Calculated properties

At the r2SCAN+U level, MnSnTeO6 (P-31c) (absolute temperature 600 K) shows a 50% quantile of the κL-weighted phonon frequency distribution for a 100 nm grain size of 84 cm-1 and a 90% quantile of the κL-weighted phonon frequency distribution for a 100 nm grain size of 263 cm-1.